MN15 gives B4 magnesium selenide (under uniaxial strain of -1.5% in the [11-20] direction) a theoretical lowest direct bandgap of 4.742 eV, an energy relative to the unstrained structure of 0.844 meV atom⁻¹ and a uniaxial stress σ (positive in tension) of -0.673 GPa. Experiment gives unstrained MgSe (zincblende, F-43m) a band gap of 4.0 eV. HSE06 with spin–orbit coupling predicts that the Ge/GaAs1−xPx (x = 0.1875) interface, (110) orientation, at the in-plane lattice constant of Ge has a valence band offset of Ge with respect to GaAs0.8125P0.1875 of 0.647 eV, a theoretical energy gap of Ge of 0.716 eV and a theoretical energy gap of GaAs0.8125P0.1875 of 1.440 eV. isotropic Eliashberg theory in r2SCAN gives CaZr2Pd9 (P4/mmm) a superconducting T_c within the isotropic approximation to Eliashberg theory of 0.0 K. r²SCAN gives Y3Ru4Ge13 (Pm-3n) an elastic stiffness constant C11 of 212 GPa, an elastic stiffness constant C12 of 73.5 GPa and an elastic stiffness constant C44 of 58.3 GPa. r2SCAN+rVV10 predicts that BaCaAgBi (F-43m) (T/K = 300) has a 50% quantile of the κ_L-weighted phonon frequency distribution of 27 cm⁻¹ and a 90% quantile of the κ_L-weighted phonon frequency distribution of 99 cm⁻¹. r2SCAN with spin–orbit coupling predicts that n-type carriers in CuVO4 (Imma) (remark: The undoped crystal's own electrons and holes change the coefficient by 10 μV/K or more up to 10²⁰ per cm³ at 600 K and up to 10²⁰ at 900 K, and the second set's often at heavier doping and lower temperature too. Those values, of which some even have their sign reversed, hang on the gap, and on giving electrons and holes the same relaxation time. r2SCAN usually makes a gap too narrow. HSE06 gives these bands a gap of 1.88 eV) has a S (300 K, doping 1e+18 cm⁻³) of -750 μV K⁻¹, a S (300 K, doping 1e+19 cm⁻³) of -558 μV K⁻¹, a S (300 K, doping 1e+20 cm⁻³) of -359 μV K⁻¹ and a S (300 K, doping 1e+21 cm⁻³) of -160 μV K⁻¹. r²SCAN gives Sr4Y2(Se2)(P2Se6)Se4 (P-1) an E_f of -1.48 eV atom⁻¹. HSE12 predicts that Ge4Si3C (Pm) ((100) in-plane biaxial strain of -3.6%) has a theoretical band gap E_g of 0.00 eV. r²SCAN gives palladium monoselenide (PdSe) (P42/mbc) an optical dielectric constant of 22.6, an ionic dielectric constant ε_ion of 1.91, a RI of 4.75, a birefringence of 0.252, a reflectance in the transparent region below the gap of 0.425 and a high-frequency polarizability α_∞ of 8.42 Å³ per formula unit. r²SCAN gives Pd4AgZn5 (P4/mmm) an elastic stiffness constant C11 of 212 GPa, an elastic stiffness constant C12 of 97.1 GPa, an elastic stiffness constant C13 of 132 GPa, an elastic stiffness constant C33 of 152 GPa, an elastic stiffness constant C44 of 75.5 GPa and an elastic stiffness constant C66 of 50.5 GPa. r2SCAN+U+rVV10 predicts that CeNiCl6 (P-31m) has a hull distance of 94 meV atom⁻¹ and a theoretical density of 3.19 g cm⁻³. HSEsol predicts that half-Heusler TiPtSn has an E_f of -1.00 eV atom⁻¹.